Within mBEEF, LaScSe2 (space group R3m) is found to have a cell volume (hexagonal axes, Z = 3) of 293.6 Å³.
Within PBEsol, GaMn2Ta (space group P4/mmm) is found to have a conventional cell volume (4 atoms) of 52.26 Å³ and a volume per atom of 13.06 Å³.
Sn4GePb3 (space group Pmm2) was studied in PBEsol, where its cell volume V (8 atoms) equals 284.5 Å³.
Within GFN1-xTB (tight binding), diamond cubic silicon (space group Fd-3m) is found to have a unit-cell volume of 175.9 Å³ and a number of atoms in the cell of 8.
Within PBE, full-Heusler SnNi2Tm is found to have a unit-cell volume of 265.9 Å³ and a number of formula units Z of 4.
AgBr2Cl (space group Cm) was studied in r2SCAN, where its conventional cell volume (Z = 2) equals 222.5 Å³ and its volume per atom equals 27.81 Å³.
Ba2IrO5 (space group Pnma) was studied in r²SCAN+rVV10, where its unit-cell volume equals 474.2 Å³, its number of atoms in the cell equals 32 and its volume per atom equals 14.82 Å³.
Within PBEsol, Hf3AlN (space group Cmcm) is found to have a volume of the unit cell of 327.0 Å³ and a number of formula units Z of 4.